According to r2SCAN+rVV10 with HSE06 band edges, Sn on Sb's site in KSb (P21/c) (site 4e at 0.32 0.17 0.62) has a no-phonon line energy for hole trapping by the defect in charge state -1 of 0.74 eV, a lattice relaxation energy for hole capture by the -1 charge state of 0.14 eV, a luminescence peak if a centre of charge -1 captures a hole radiatively of 0.60 eV and a photoluminescence linewidth at 300 K for recombination of a valence-band hole with the defect in charge state -1 of 0.20 eV. According to r2SCAN with HSE06 band edges, Li on Be's site in BeO (P42/mnm) (remark: further charges may be stable) has a ZPL of the conduction-band-to-defect transition (initial charge state 0) of 7.20 eV, a relaxation energy for electron capture in charge state 0 of 1.58 eV, a mean phonon energy Eph for capture of an electron by the 0 charge state of 98 meV, a S (Huang–Rhys, lower bound) for e⁻ capture at q = 0 of 16.2, a classical energy barrier to non-radiative electron capture by the defect in charge state 0 of 4.99 eV and a photoluminescence peak energy for radiative recombination of a conduction-band electron with the defect in charge state 0 of 5.62 eV.